With PET-MAD-S 1.6 (machine-learned potential), we obtain for SiO2 [C222_1, No. 20] (+1.5% strain applied along the [001] axis) an energy relative to the unstrained cell of 0.662 meV/atom and a uniaxial stress, positive in tension of 0.841 GPa.